[r2SCAN+rVV10] amorphous Hf₂₅.₅Al₉.₄O₆₅.₁ (remark: a learned potential made the glass): S_vib(300 K) = 2.24 k_B per atom, zero-point energy (ZPE) = 73.2 meV per atom
[DFT-r2SCAN] Mg2PtSi2 (space group P4/mbm): hull distance = 28 meV per atom, E_coh = 4.19 eV per atom, N(E_F) = 0.30 per eV per atom, Sommerfeld parameter γ from the bare DOS at E_F = 3.50 mJ/(mol K²), ρ = 5.96 g cm⁻³, formation energy E_f calculated with spin–orbit coupling (SOC) = -0.501 eV per atom
[DFT-r2SCAN] Eu1 Ge1 Li2 (space group #59): hull distance = 0.0 meV per atom, E_coh = 2.79 eV per atom, N(E_F) = 0.39 per eV per atom, Sommerfeld parameter γ from the bare DOS at E_F = 3.64 mJ/(mol K²), ρ = 4.49 g cm⁻³
[PBEsol+DMFT] Co4 Si5 (space group #139): Sommerfeld coefficient γ = 10.503 mJ/(mol K²)
[DFT-r2SCAN] Tl3Mn2ScSe6 (space group C2/m): hull distance = 31 meV per atom, E_coh = 3.57 eV per atom, N(E_F) = 0.38 per eV per atom, Sommerfeld parameter γ from the bare DOS at E_F = 10.8 mJ/(mol K²), ρ = 6.97 g cm⁻³, formation energy E_f calculated with spin–orbit coupling (SOC) = -0.877 eV per atom
[DFT-r2SCAN] Ag3 Y1 (space group #139): hull distance = 52 meV per atom, E_coh = 3.39 eV per atom, N(E_F) = 0.51 per eV per atom, Sommerfeld parameter γ from the bare DOS at E_F = 4.76 mJ/(mol K²), ρ = 8.51 g cm⁻³
[PBEsol+DMFT] Co1 Ni12 Pt3 (space group #123): Sommerfeld coefficient γ = 225.9 mJ/(mol K²)
[r2SCAN+rVV10] FrCmCl4 (space group P-1): vibrational entropy S_vib at T = 50 K = 1.06 k_B per atom, vibrational entropy S_vib at T = 100 K = 2.31 k_B per atom, vibrational entropy S_vib at T = 200 K = 4.07 k_B per atom, vibrational entropy S_vib at T = 298 K = 5.20 k_B per atom, vibrational entropy S_vib at T = 600 K = 7.24 k_B per atom, vibrational entropy S_vib at T = 1000 K = 8.77 k_B per atom
[DFT-r2SCAN] NaEuCu2F8 (space group I422): vibrational entropy S_vib at T = 50 K = 25 J/(mol K), vibrational entropy S_vib at T = 100 K = 88 J/(mol K), vibrational entropy S_vib at T = 200 K = 212 J/(mol K), vibrational entropy S_vib at T = 298 K = 308 J/(mol K), vibrational entropy S_vib at T = 600 K = 502 J/(mol K), vibrational entropy S_vib at T = 1000 K = 652 J/(mol K)
[r2SCAN+rVV10, harmonic] B1 Mg1 (space group #166): ratio of upper to lower edge energy of the lowest-energy phonon gap with the r2SCAN meta-GGA (taken as 1 if gapless) = 1.09, zero-point energy (ZPE) calculated with r2SCAN = 78.5 meV per atom, vibrational entropy S_vib at 298 K (r2SCAN) = 29.8 J/(mol K)
[DFT-r2SCAN] Au2 F8 Pd1 (space group #14): heat capacity C_v at 50 K = 65 J/(mol K), heat capacity C_v at 100 K = 126 J/(mol K), heat capacity C_v at 200 K = 197 J/(mol K), heat capacity C_v at 298 K = 230 J/(mol K), heat capacity C_v at 600 K = 262 J/(mol K), heat capacity C_v at 1000 K = 270 J/(mol K)
[ab initio molecular dynamics (r2SCAN, at a learned potential's melting point)] B4 Nb1 Ti1 (space group #191), temperature: melting, phases: both: enthalpy of fusion from ab initio molecular dynamics = 466.8 kJ/mol, ΔV_fus/V_solid (AIMD) = 17.9 %, AIMD liquid density at the calculated melting point = 4.45 g cm⁻³, mean atomic D_liq at the calculated T_m (ab initio MD) = 8.3 10⁻⁵ cm²/s, electronic density of states at the Fermi energy, N(E_F), in the molten state at the predicted melting temperature (ab initio MD) = 0.45 per eV and atom, solid-phase volume V_s at the calculated T_m (AIMD) = 9.71 Å³ per atom
[DFT-r2SCAN] Al1 In1 Si2 Sr3 (space group #44): hull distance = 34 meV per atom, E_coh = 3.46 eV per atom, N(E_F) = 0.27 per eV per atom, Sommerfeld parameter γ from the bare DOS at E_F = 4.41 mJ/(mol K²), ρ = 3.77 g cm⁻³
[PBEsol+DMFT] Al1 Ir3 V2 (space group #123): Sommerfeld coefficient γ = 14.274 mJ/(mol K²)
[PET-OMAD-S (machine-learned potential)] rock-salt yttrium monoselenide (YSe): orientation-averaged linear thermal expansion coefficient α_L(300 K) = 9.689 ppm/°C, heat-capacity-weighted average of the mode Grüneisen parameters at 300 K = 1.300, molar heat capacity at constant pressure and 300 K = 48.26 J/(mol K), S(298.15 K) = 72.72 J/(mol K)
[DFT-r2SCAN] N1 Ta1 Zr3 (space group #221): lowest zone-center optical phonon frequency (negative if imaginary) = 125.8 1/cm, orientation-averaged linear thermal expansion coefficient α_L(300 K) = 5.540 ppm/°C, heat-capacity-weighted average of the mode Grüneisen parameters at 300 K = 1.315, molar heat capacity at constant pressure and 300 K = 112.80 J/(mol K), S(298.15 K) = 152.15 J/(mol K)